Simulation summary

Q: What does r2SCAN give for CeMg in P4/mmm, No. 123?
A: The wavelength (dip in reflectance) is 500 nm and the reflectance (dip in reflectance) is 51 %.

Q: What does r2SCAN give for a H dopant on a N site (H$_{\mathrm{N}}$) in aluminum-nitrogen glass (50 at.% Al and 50 at.% N) (mean over sites) (remark: the same calculation in HSE06 failed its lab check in oxides; a learned potential made the glass)?
A: The transition level above valence band (+2/+1) is 1.41 eV, the transition level above valence band (+1/0) is 1.15 eV and the transition level above valence band (+2/0) is 1.28 eV.

Q: What does r²SCAN+rVV10 give for Na$_2$In$_2$As$_3$ in C2/m, No. 12?
A: The volume is 24.6 Å³/atom.

Q: What does r2SCAN give for ZrV$_3$C$_4$ in Pmm2, No. 25 (remark: without LO-TO splitting)?
A: The highest zone-center phonon frequency is 716 cm-1.